First-principles data

1. RbGdHgS3 in Cmcm, orthorhombic: r²SCAN+rVV10 shifted to the HSE06 gap refractive index in the long-wavelength limit 2.30, high-frequency dielectric constant 5.28, index of refraction at 589 nm 2.43, birefringence Δn at long wavelengths 0.193, Δn at 589 nm 0.234, Abbe number Vd 12
2. Al2Se3 in I4_1md, tetragonal: r²SCAN+rVV10 shifted to the HSE06 gap refractive index in the long-wavelength limit 2.24, high-frequency dielectric constant 5.00, index of refraction at 589 nm 2.33, birefringence Δn at long wavelengths 0.001, Δn at 589 nm 0.004, Abbe number Vd 18
3. PtTe2F in C2/m, monoclinic: r²SCAN+rVV10 shifted to the HSE06 gap refractive index in the long-wavelength limit 4.10, high-frequency dielectric constant 16.8, index of refraction at 589 nm 4.51, birefringence Δn at long wavelengths 1.328, Δn at 589 nm 1.562, direct absorption edge (α = 1 μm⁻¹) 0.65 eV
4. KNa2Sn2Cl7 in Imm2, orthorhombic: r²SCAN+rVV10 shifted to the HSE06 gap refractive index in the long-wavelength limit 1.97, high-frequency dielectric constant 3.87, index of refraction at 589 nm 2.14, birefringence Δn at long wavelengths 0.123, Δn at 589 nm 0.268, direct absorption edge (α = 1 μm⁻¹) 2.50 eV
5. Ca3SiN3F in C2/c, monoclinic: r²SCAN shifted to the HSE06 gap refractive index in the long-wavelength limit 2.04, high-frequency dielectric constant 4.17, index of refraction at 589 nm 2.11, birefringence Δn at long wavelengths 0.072, Δn at 589 nm 0.086, Abbe number Vd 22
6. NaMnInF6 in P4_2nm, tetragonal: r²SCAN+U shifted to the HSE06 gap refractive index in the long-wavelength limit 1.45, high-frequency dielectric constant 2.11, index of refraction at 589 nm 1.46, birefringence Δn at long wavelengths 0.020, Δn at 589 nm 0.020, Abbe number Vd 64
7. FeW3(PO4)6 in P1: r²SCAN+U shifted to the HSE06 gap refractive index in the long-wavelength limit 1.90, high-frequency dielectric constant 3.61, index of refraction at 589 nm 1.85, birefringence Δn at long wavelengths 0.038, Δn at 589 nm 0.240, direct absorption edge (α = 1 μm⁻¹) 1.60 eV
8. Cs3Cu2Cl7 in Ccce, orthorhombic: r²SCAN+rVV10 shifted to the HSE06 gap refractive index in the long-wavelength limit 1.93, high-frequency dielectric constant 3.74, index of refraction at 589 nm 2.13, birefringence Δn at long wavelengths 0.218, Δn at 589 nm 0.383, direct absorption edge (α = 1 μm⁻¹) 2.65 eV
9. Ba2OTe in P4/nmm: r²SCAN+rVV10 shifted to the HSE06 gap refractive index in the long-wavelength limit 2.21, high-frequency dielectric constant 4.87, index of refraction at 589 nm 2.34, birefringence Δn at long wavelengths 0.053, Δn at 589 nm 0.089, direct absorption edge (α = 1 μm⁻¹) 2.84 eV
10. CsNaTiBr6 in P312, trigonal: r²SCAN+rVV10 shifted to the HSE06 gap refractive index in the long-wavelength limit 1.86, high-frequency dielectric constant 3.45, index of refraction at 589 nm 1.99, birefringence Δn at long wavelengths 0.010, Δn at 589 nm 0.029, Abbe number Vd 6.7
11. C4H6N2O3 in P212121: r²SCAN+rVV10 shifted to the HSE06 gap refractive index in the long-wavelength limit 1.64, high-frequency dielectric constant 2.70, index of refraction at 589 nm 1.67, birefringence Δn at long wavelengths 0.218, Δn at 589 nm 0.240, Abbe number Vd 39
12. SrMn3O(PO4)3 in P21/m: r²SCAN+U shifted to the HSE06 gap refractive index in the long-wavelength limit 1.86, high-frequency dielectric constant 3.45, index of refraction at 589 nm 1.94, birefringence Δn at long wavelengths 0.176, Δn at 589 nm 0.232, direct absorption edge (α = 1 μm⁻¹) 2.72 eV
13. RaMgCr2O8 in P-3m1, trigonal: r²SCAN shifted to the HSE06 gap refractive index in the long-wavelength limit 1.95, high-frequency dielectric constant 3.81, index of refraction at 589 nm 2.02, birefringence Δn at long wavelengths 0.027, Δn at 589 nm 0.036, Abbe number Vd 18
14. ErTmW2N6 in C2/c, monoclinic: r²SCAN shifted to the HSE06 gap refractive index in the long-wavelength limit 2.54, high-frequency dielectric constant 6.47, index of refraction at 589 nm 2.69, birefringence Δn at long wavelengths 0.090, Δn at 589 nm 0.095, Abbe number Vd 13
15. MgGe2Br6 in C2/m: r²SCAN+rVV10 shifted to the HSE06 gap refractive index in the long-wavelength limit 2.24, high-frequency dielectric constant 5.02, index of refraction at 589 nm 2.36, birefringence Δn at long wavelengths 0.090, Δn at 589 nm 0.106, Abbe number Vd 14
16. C4S3Cl4 in P-1: r²SCAN+rVV10 shifted to the HSE06 gap refractive index in the long-wavelength limit 2.00, high-frequency dielectric constant 3.99, index of refraction at 589 nm 2.09, birefringence Δn at long wavelengths 0.292, Δn at 589 nm 0.383, Abbe number Vd 13
17. Ba4NpN5 in I4: r²SCAN shifted to the HSE06 gap refractive index in the long-wavelength limit 2.55, high-frequency dielectric constant 6.50, index of refraction at 589 nm 2.82, birefringence Δn at long wavelengths 0.215, Δn at 589 nm 0.271, direct absorption edge (α = 1 μm⁻¹) 2.29 eV
18. FrMnGaF6 in Imma, orthorhombic: r²SCAN+U shifted to the HSE06 gap refractive index in the long-wavelength limit 1.50, high-frequency dielectric constant 2.26, index of refraction at 589 nm 1.51, birefringence Δn at long wavelengths 0.004, Δn at 589 nm 0.004, Abbe number Vd 76
19. PbCdCl4 in C2/m, monoclinic: r²SCAN shifted to the HSE06 gap + SOC refractive index in the long-wavelength limit 1.99, high-frequency dielectric constant 3.95, index of refraction at 589 nm 2.05, birefringence Δn at long wavelengths 0.120, Δn at 589 nm 0.134, Abbe number Vd 21
20. TlNi2S3 in R-3m, rhombohedral: r²SCAN shifted to the HSE06 gap refractive index in the long-wavelength limit 3.65, high-frequency dielectric constant 13.3, index of refraction at 589 nm 4.36, birefringence Δn at long wavelengths 0.518, Δn at 589 nm 0.090, direct absorption edge (α = 1 μm⁻¹) 1.35 eV
21. TlAlSe2 in I4/mcm: r²SCAN+rVV10 shifted to the HSE06 gap refractive index in the long-wavelength limit 2.78, high-frequency dielectric constant 7.73, index of refraction at 589 nm 3.13, birefringence Δn at long wavelengths 0.111, Δn at 589 nm 0.083, direct absorption edge (α = 1 μm⁻¹) 1.87 eV
22. Fr2ZnF5 in P4/mmm, tetragonal: r²SCAN shifted to the HSE06 gap refractive index in the long-wavelength limit 1.61, high-frequency dielectric constant 2.58, index of refraction at 589 nm 1.79, birefringence Δn at long wavelengths 0.186, Δn at 589 nm 0.410, direct absorption edge (α = 1 μm⁻¹) 2.07 eV
23. Li4HoSc3Se8 in R-3m, rhombohedral: r²SCAN shifted to the HSE06 gap refractive index in the long-wavelength limit 2.59, high-frequency dielectric constant 6.70, index of refraction at 589 nm 2.84, birefringence Δn at long wavelengths 0.164, Δn at 589 nm 0.263, direct absorption edge (α = 1 μm⁻¹) 2.95 eV
24. NaLiThS3 in P21/m: r²SCAN shifted to the HSE06 gap refractive index in the long-wavelength limit 2.24, high-frequency dielectric constant 5.01, index of refraction at 589 nm 2.35, birefringence Δn at long wavelengths 0.120, Δn at 589 nm 0.140, Abbe number Vd 15
25. C3H8AgN5O2 in P2_1, monoclinic: r²SCAN+rVV10 shifted to the HSE06 gap refractive index in the long-wavelength limit 1.79, high-frequency dielectric constant 3.19, index of refraction at 589 nm 1.84, birefringence Δn at long wavelengths 0.276, Δn at 589 nm 0.315, Abbe number Vd 19
26. Li2NiZrO4 in I-4m2, tetragonal: r²SCAN+U shifted to the HSE06 gap refractive index in the long-wavelength limit 2.01, high-frequency dielectric constant 4.03, index of refraction at 589 nm 2.05, birefringence Δn at long wavelengths 0.025, Δn at 589 nm 0.021, Abbe number Vd 33
27. Ba2CoO4 in Pnma, orthorhombic: r²SCAN+U shifted to the HSE06 gap refractive index in the long-wavelength limit 2.03, high-frequency dielectric constant 4.14, index of refraction at 589 nm 2.13, birefringence Δn at long wavelengths 0.075, Δn at 589 nm 0.085, Abbe number Vd 13
28. Sr2ZnBiP in P2_1/m, monoclinic: r²SCAN+rVV10 shifted to the HSE06 gap refractive index in the long-wavelength limit 3.23, high-frequency dielectric constant 10.5, index of refraction at 589 nm 4.05, birefringence Δn at long wavelengths 0.769, Δn at 589 nm 0.552, direct absorption edge (α = 1 μm⁻¹) 0.95 eV
29. CuSn(BO3)2 in P-1, triclinic: r²SCAN shifted to the HSE06 gap refractive index in the long-wavelength limit 1.80, high-frequency dielectric constant 3.23, index of refraction at 589 nm 1.82, birefringence Δn at long wavelengths 0.135, Δn at 589 nm 0.148, Abbe number Vd 48
30. RbNp3O9 in Pm, monoclinic: r²SCAN shifted to the HSE06 gap refractive index in the long-wavelength limit 2.10, high-frequency dielectric constant 4.43, index of refraction at 589 nm 2.20, birefringence Δn at long wavelengths 0.120, Δn at 589 nm 0.142, direct absorption edge (α = 1 μm⁻¹) 2.73 eV
31. CuScSnTe2Se in Cmcm: r²SCAN shifted to the HSE06 gap refractive index in the long-wavelength limit 3.95, high-frequency dielectric constant 15.6, index of refraction at 589 nm 5.75, birefringence Δn at long wavelengths 0.063, Δn at 589 nm 0.622, direct absorption edge (α = 1 μm⁻¹) 1.73 eV
32. Be2GeSiN4 in I-4, tetragonal: r²SCAN shifted to the HSE06 gap refractive index in the long-wavelength limit 2.10, high-frequency dielectric constant 4.41, index of refraction at 589 nm 2.13, birefringence Δn at long wavelengths 0.000, Δn at 589 nm 0.000, Abbe number Vd 48